Q: What does MS-PBEl give for a cubic Rb₃Bi(110) slab (Fm3̄m) (d_slab = 6.3 Å) (remark: doubtful: it includes the strain energy of another functional's geometry)?
A: The surface energy σ is 0.13 J/m2.

Q: What does r2SCAN meta-GGA give for a D019 Fe₃Ge(101̄1) slab (P6₃/mmc) (d_slab = 9.0 Å) (remark: doubtful)?
A: The surface energy σ is 1.91 J/m2.

Task: estimate the PET-OMAD-S (machine-learned potential) result for the (0001) surface of PdCu3Ga3 (P63/m) (4.2 Å film).
Answer: surface energy σ 1.06 J/m2

Q: What does r2SCAN meta-GGA give for a Li₂ZnBe₃B₂O₈(110) slab (P4̄)?
A: The surface energy σ is 1.12 J/m2.

Task: estimate the PET-OMAD-S (machine-learned potential) result for the (11-20) surface of LaY2ScIn4 (R-3m) (13.1 Å film).
Answer: surface energy σ 0.86 J/m2

Task: estimate the r2SCAN meta-GGA result for a La₂(SO₄)₃(100) slab (C2/c) (outermost layer a half layer of O, subsurface S).
Answer: surface energy σ 0.56 J/m2

Task: estimate the DFT (PBEsol) result for a tetragonal MoSi₂(110) slab.
Answer: surface energy σ 2.44 J/m2

Task: estimate the r2SCAN meta-GGA result for an intermetallic MgPt₈(301) slab (I4/mmm).
Answer: surface energy σ 1.66 J/m2

Q: What does r2SCAN meta-GGA give for the (001) facet of barium indium oxide (Ba₃In₂O₆) (I4/mmm) (outermost layer O, subsurface Ba)?
A: The surface energy σ is 0.67 J/m2.

Q: What does r²SCAN+rVV10 give for an intermetallic RbAu(211) slab (F4̄3m)?
A: The surface energy σ is 0.17 J/m2.

Task: estimate the r2SCAN meta-GGA result for the (001) facet of radium gold sulfide (RaAu₂S₂) (I4₁/amd).
Answer: surface energy σ 0.51 J/m2

Q: What does r2SCAN meta-GGA give for the (100) surface of L12 Fe3Ni (Pm-3m)?
A: The surface energy σ is 2.42 J/m2.

Q: What does r²SCAN+rVV10 give for the (211) facet of bismuth copper oxide (BiCu₂O₄) (I4₁/a)?
A: The surface energy σ is 1.02 J/m2.

Q: What does r2SCAN meta-GGA give for the (010) facet of strontium ruthenium carbide (Sr₃RuC₄) (C2/m) (d_slab = 3.7 Å)?
A: The surface energy σ is 0.85 J/m2.

Task: estimate the MACE-MPA-0 (machine-learned potential) result for the (10-10) surface of Ca2Mg3Zn (P63/mmc) (5.3 Å film).
Answer: surface energy σ 0.60 J/m2

Q: What does r2SCAN meta-GGA give for an ordered Zr₀.₇₅Ti₀.₂₅Fe₂(011̄8) slab (R3m)?
A: The surface energy σ is 2.51 J/m2.

Task: estimate the r2SCAN meta-GGA result for a SrAg₂GeS₄(100) slab (Ama2).
Answer: surface energy σ 0.51 J/m2

Q: What does HSE06 hybrid DFT give for an intermetallic Hf₄MoPd(110) slab (P4/mmm) (d_slab = 11.7 Å) (remark: doubtful: it includes the strain energy of another functional's geometry)?
A: The surface energy σ is 1.82 J/m2.

Q: What does r2SCAN meta-GGA give for the (001) facet of sodium oxide (NaO₃) (Imm2) (remark: may be polar)?
A: The surface energy σ is 0.43 J/m2.

Q: What does r2SCAN meta-GGA give for the (130) surface of Ti2NbSi (Cmcm)?
A: The surface energy σ is 2.16 J/m2.

Task: estimate the r2SCAN meta-GGA result for the (101) facet of niobium iron silicide (Nb₄FeSi) (P4/mcc) (outermost layer 2 Nb, subsurface FeSi).
Answer: surface energy σ 2.46 J/m2

Task: estimate the r2SCAN meta-GGA result for an orthorhombic perovskite NaSbO₃(100) slab.
Answer: surface energy σ 1.42 J/m2

Task: estimate the r²SCAN+rVV10 result for the (103) facet of silver cadmium indium sulfide (AgCdInS₃) (I4̄2d).
Answer: surface energy σ 0.63 J/m2

Task: estimate the r2SCAN meta-GGA result for the (20-1) surface of LiDyP4O12 (C2/c) (ending in O over O and P).
Answer: surface energy σ 0.84 J/m2

Task: estimate the r²SCAN+U result for a BaAg₂MnV₂O₈(101̄0) slab (P3̄) (outermost layer O (out of AgVO₂), subsurface AgVO (out of AgVO₂) and O).
Answer: surface energy σ 0.72 J/m2

Task: estimate the r2SCAN meta-GGA result for an ordered Mg₀.₈Zn₀.₂Se(201̄) slab (P2₁).
Answer: surface energy σ 0.47 J/m2

Q: What does DFT (PBEsol) give for the (010) facet of potassium lead tin selenide (K₂PbSn₂Se₄) (C2/m) (d_slab = 6.2 Å)?
A: The surface energy σ is 0.37 J/m2.

Task: estimate the r2SCAN meta-GGA result for the (110) facet of gallium arsenide (GaAs).
Answer: surface energy σ 0.72 J/m2
As measured, it has a surface energy of 0.76 J/m² ((110) face, fracture surface energy).

Task: estimate the r2SCAN meta-GGA result for the (21-32) surface of YFe3Co2 (P6/mmm).
Answer: surface energy σ 2.12 J/m2

Task: estimate the r2SCAN meta-GGA result for the (101̄4) facet of scandium zirconium nitride (ScZrN₂) (R3̄m).
Answer: surface energy σ 1.48 J/m2

Task: estimate the DFT-LDA result for the (310) facet of titanium lead carbide (Ti₃PbC) (Pm3̄m).
Answer: surface energy σ 2.15 J/m2

Q: What does r2SCAN meta-GGA give for the (100) surface of BaMgSi (P4/nmm) (ending in BaMgSi over BaMgSi)?
A: The surface energy σ is 0.83 J/m2.